First-principles data

* I4O12Sn [P-1], chromium on the tin site (CrSn): r2SCAN+rVV10 with HSE06 band edges unpaired electrons (charge +2) 0.00, unpaired electrons (charge +1) 1, unpaired electrons (charge 0) 2, unpaired electrons (charge -1) 3, unpaired electrons (charge -2) 0.00, unpaired electrons (charge -3) 1
* ordered In0.5Ga1.5O3 [Cm], magnesium on the gallium site (MgGa), site at 0.49 0 0.52, multiplicity 2, Wyckoff letter a: r2SCAN with HSE06 band edges (remark: The perfect crystal gains by a distortion that a defect or a carrier set off in another calculation, so it is probably unstable at 0 K, and these numbers are for the undistorted form) unpaired electrons (charge +2) 1, unpaired electrons (charge +1) 0.00, unpaired electrons (charge 0) 1, unpaired electrons (charge -1) 0.00
* BaHfSi3O9 [P-6c2], K on Ba's site: r2SCAN with HSE06 band edges (remark: further charges may be stable) unpaired electrons (charge 0) 1, unpaired electrons (charge -1) 0.00
* Mg3SeS2 [Immm], Li on Mg's site, site 2a at 0 0 0: r2SCAN with HSE06 band edges (remark: further charges may be stable) unpaired electrons (charge 0) 1, unpaired electrons (charge -1) 0.00
* wurtzite AlN, gold interstitial defect (Au_i): r2SCAN with HSE06 band edges (remark: further charges may be stable) unpaired electrons (charge +3) 2, unpaired electrons (charge +1) 0.00, unpaired electrons (charge -1) 0.00
* HgTe3Zn2 [Cc], tellurium antisite on the zinc site (TeZn), site at 0.0 0.42 0.0, multiplicity 4, Wyckoff letter a: r2SCAN+rVV10 with HSE06 band edges unpaired electrons (charge +2) 0.00, unpaired electrons (charge +1) 1, unpaired electrons (charge 0) 0.00, unpaired electrons (charge -2) 0.00
* CaO21P6Ta2 [C2/m], interstitial tantalum (Ta_i): r2SCAN with HSE06 band edges (remark: further charges may be stable) unpaired electrons (charge +5) 0.00, unpaired electrons (charge +4) 1, unpaired electrons (charge +3) 0.00, unpaired electrons (charge +2) 1, unpaired electrons (charge +1) 0.00
* AgBaFTe [P4/nmm], missing fluorine atom (VF): r2SCAN+rVV10 with HSE06 band edges unpaired electrons (charge +1) 0.00, unpaired electrons (charge 0) 1
* Li5O5Ta [C2/m], chlorine on the oxygen site (ClO), Wyckoff position 4i (0.16, 0, 0.82): r2SCAN with HSE06 band edges (remark: further charges may be stable) unpaired electrons (charge +1) 0.00, unpaired electrons (charge 0) 1
* LaMgO6SrTa [Pc], missing lanthanum atom (VLa): r2SCAN with HSE06 band edges unpaired electrons (charge +3) 0.00, unpaired electrons (charge +2) 1, unpaired electrons (charge +1) 0.00, unpaired electrons (charge -2) 1, unpaired electrons (charge -3) 0.00
* P3ScSr3 [P21/c], interstitial phosphorus (P_i): r2SCAN+rVV10 with HSE06 band edges (remark: further charges may be stable) unpaired electrons (charge +4) 1, unpaired electrons (charge +3) 0.00, unpaired electrons (charge +1) 0.00, unpaired electrons (charge -1) 0.00
* ZnP2S6 [C2/c], interstitial S: r2SCAN with HSE06 band edges (remark: further charges may be stable) unpaired electrons (charge 0) 0.00, unpaired electrons (charge -1) 1, unpaired electrons (charge -2) 0.00
* Bi2O6Te [P21/c], interstitial tellurium (Te_i): r2SCAN with HSE06 band edges (remark: further charges may be stable) unpaired electrons (charge +4) 0.00, unpaired electrons (charge +2) 0.00, unpaired electrons (charge +1) 1, unpaired electrons (charge 0) 0.00, unpaired electrons (charge -2) 0.00
* AsCuO4 [C2/m], missing arsenic atom (VAs): r2SCAN+rVV10 with HSE06 band edges (remark: further charges may be stable) unpaired electrons (charge +1) 0.00, unpaired electrons (charge 0) 1, unpaired electrons (charge -1) 2
* CsBF4 [Pnma], Sr on Cs's site: r2SCAN with HSE06 band edges (remark: further charges may be stable) unpaired electrons (charge +1) 0.00, unpaired electrons (charge 0) 1
* TiO2(B) [C2/m], interstitial O: r2SCAN with HSE06 band edges unpaired electrons (charge +3) 1, unpaired electrons (charge +2) 0.00, unpaired electrons (charge +1) 1, unpaired electrons (charge 0) 0.00, unpaired electrons (charge -2) 0.00